Simulation summary

Compound & Symmetry & Method & Remark & Result \\
\hline
YScCu & P4/nmm & HSE & - & unit-cell volume 138.9 Å³; number of formula units Z 2 \\
BrF4SiY & P2_1/m & r²SCAN & - & unit cell volume 585.8 Å³; number of atoms in the cell 28 \\
ordered Cd0.5Zn0.5O & P3m1 & GGA-PBE & - & volume of the conventional unit cell (4 atoms) 57.98 Å³; volume per atom 14.49 Å³ \\
CrO6Re & P4/mmm & r²SCAN & - & volume of the conventional unit cell 100.5 Å³; number of formula units Z 1 \\
HfO4S4Zr3 & Cmmm & GGA-PBE & - & unit cell volume (24 atoms) 415.7 Å³; volume per atom 17.32 Å³ \\
Sr3As2O8 & R-3m & r²SCAN & - & cell volume (hexagonal axes) 546.5 Å³; number of atoms in the cell 39 \\
FeLaO2S & P4/mmm & PET-OMat-S (machine-learned potential) & - & volume of the unit cell (Z = 1) 76.56 Å³ \\
CuPd2Zr & I4/mmm & DFT-LDA & - & conventional cell volume 117.9 Å³; number of formula units Z 2 \\
Sb2AlP2As & P3m1 & PET-MAD-S 1.6 (machine-learned potential) & - & conventional cell volume 182.4 Å³; number of atoms in the cell 6 \\
α-lithium metaborate & - & vdW-DF2 & - & volume of the unit cell 156.0 Å³; number of atoms in the cell 16 \\
BCsK2S5Sn & P-1 & r2SCAN+rVV10 & - & unit cell volume (Z = 2) 565.8 Å³; volume per atom 28.29 Å³ \\
CdIn2O6Si & R3 & WC & - & unit cell volume (hexagonal axes) 343.7 Å³; number of atoms in the cell 30 \\
AlRh4Ti3 & Im-3m & GGA-PBE & - & unit-cell volume (Z = 2) 235.0 Å³ \\
Y4RhSe3 & Cmcm & r²SCAN & - & cell volume V 795.2 Å³; number of formula units Z 4 \\
LuAl3 & P63/mmc & GGA-PBEsol & - & volume of the conventional unit cell 145.1 Å³; number of formula units Z 2 \\
Ba2IrAu & R3m & PET-OMat-S (machine-learned potential) & - & unit cell volume (hexagonal axes, 12 atoms) 482.4 Å³ \\
N2PbSi & I-42d & HSE & - & unit-cell volume 215.4 Å³; number of formula units Z 4 \\
O6PbSn2Zr & Fm-3m & MACE-MPA-0 (machine-learned potential) & - & cell volume V (40 atoms) 599.9 Å³ \\
Ag2CsO8P2Sc & P-3m1 & DFT-LDA & - & cell volume V 182.9 Å³; number of formula units Z 1; volume per atom 13.06 Å³ \\
P2PtSr & P2/m & optB88-vdW & - & unit cell volume 87.52 Å³; number of formula units Z 1 \\
HgPb2SeSnTe3 & Pm & r²SCAN & - & unit cell volume 264.2 Å³; number of atoms in the cell 8 \\
germanium monoxide & P2_13 & CHGNet 0.3.0 (machine-learned potential) & - & unit-cell volume 130.7 Å³; number of formula units Z 4; volume per atom 16.33 Å³ \\
Al6CaPt2Sr & Amm2 & PET-OMAD-S (machine-learned potential) & - & unit cell volume (20 atoms) 398.6 Å³ \\
GePt3Sc & P4mm & r2SCAN+rVV10 & - & unit cell volume 90.05 Å³; number of formula units Z 1 \\
Cu4FeHf & F-43m & SevenNet-l3i5 (machine-learned potential) & - & unit cell volume 316.4 Å³; number of atoms in the cell 24 \\
Al2GaN2P & Cm & r²SCAN & - & cell volume (Z = 4) 327.2 Å³ \\
MoN2Ti & P3m1 & GGA-PBE & - & volume of the unit cell 47.96 Å³; number of atoms in the cell 4 \\
C4HfMoTi2 & C2/m & HSE & - & conventional cell volume 168.8 Å³; number of atoms in the cell 16 \\
CuGa3Sr & I4mm & rSCAN & doubtful: the cell isn't fully relaxed & unit cell volume (10 atoms) 196.5 Å³; volume per atom 19.65 Å³ \\
C30H30N6O4 & P-1 & r2SCAN+rVV10 & - & unit cell volume (Z = 1) 618.8 Å³ \\
Y3BiSb2 & P-3m1 & r2SCAN+rVV10 & - & unit-cell volume (Z = 1) 180.4 Å³ \\
UTaC2 & R-3m & r²SCAN & - & volume of the conventional unit cell (hexagonal axes) 155.3 Å³; number of atoms in the cell 12 \\